DFT results

Task: estimate the DFT-PBEsol result for AgCuF6 in P312.
Answer: magnetic moment 0.00 μB/atom

Task: estimate the DFT (r2SCAN) result for Mg1 Ni1 Rh1 Zr1 in #216.
Answer: mean Bader charge (Mg) 1.57 e, mean Bader charge (Zr) 1.55 e, mean Bader charge (Ni) -1.16 e and mean Bader charge (Rh) -1.96 e